Computed values

Compound & Symmetry & System & Theory & Remark & Result \\
\hline
cubic tantalum tungsten oxide (TaWO6) & #225 & - & r2SCAN & - & net magnetic moment 0.12 μB per atom \\
InGa5Al2N8 & P-4m2 & C substituting for N (next to 1 Al and 3 Ga), 1 in 16 & HSE06 & doubtful: the cell isn't fully relaxed & substitution energy 4.27 eV \\
orthorhombic Y2S2Se (010) & #71 & t_film = 10.7 Å & MVS & - & surface ionization energy 6.21 eV \\
Mg2Ga5Al & Pbam & - & r2SCAN & - & permittivity at 633 nm (ε1) -46; permittivity at 633 nm (ε2) 21 \\
tetragonal ScMg4Au5 intermetallic & #123 & - & r2SCAN & - & elastic constant (C11) 121 GPa; elastic constant (C12) 79.1 GPa; elastic constant (C13) 81.0 GPa; elastic constant (C33) 124 GPa; elastic constant (C44) 54.9 GPa; elastic constant (C66) 55.6 GPa \\
orthorhombic Sm3NS3 (101) & #62 & - & r2SCAN & - & surface energy 0.64 J/m² \\
YbCuPb & P63/mmc & - & r2SCAN & - & nearest neighbours (Cu–Pb) 2.67 Å; nearest neighbours (Yb–Cu) 3.23 Å \\
PdIr2F9 & P321 & - & r2SCAN & may be too low, without LO-TO splitting & highest phonon frequency 600 cm-1 \\